[HSE06 hybrid DFT] β-Si3N4 (P63/m), interstitial H paired with Si on the N site (H_i–Si_N): metastable (+/2+) level relative to the valence band maximum = 2.17 eV, metastable (+/2+) level's depth below the conduction band minimum = 3.60 eV, metastable (0/+) level relative to the valence band maximum = 1.38 eV, metastable (0/+) level's depth below the conduction band minimum = 4.40 eV, metastable (-/0) level relative to the valence band maximum = 4.98 eV, metastable (-/0) level's depth below the conduction band minimum = 0.80 eV